DFT results

- Tl2ZnBr4 in P42/mcm: r²SCAN unit cell volume (Z = 2) 459.2 Å³, volume per atom 32.80 Å³
- Pb₆S₃Se₂Te in #123: PBEsol unit cell volume (Z = 1) 335.7 Å³
- Ba₃Tb₂P₄S₁₆ in #60: LAK unit-cell volume 2602 Å³, number of atoms in the cell 100
- In2GaYN4 in Amm2: r2SCAN-L volume of the unit cell (Z = 2) 244.5 Å³, volume per atom 15.28 Å³
- GaAlCO in P63mc: PBEsol unit cell volume 84.49 Å³, number of formula units Z 2, volume per atom 10.56 Å³
- Ru₃Al₅ in #38: r²SCAN volume of the conventional unit cell 226.3 Å³, number of formula units Z 2
- Mn2RuAl3 in P4/mmm: r²SCAN (remark: doubtful) volume of the conventional unit cell (6 atoms) 81.50 Å³, volume per atom 13.58 Å³
- TiAl2 in Cmmm: LDA volume of the unit cell 181.8 Å³, number of atoms in the cell 12, volume per atom 15.15 Å³